Simulation summary

crystal; symmetry; functional; remark; O2 release energy [eV per molecule]
Ag2O4Te; Fd-3m; r2SCAN meta-GGA; the crystal is unstable; -0.66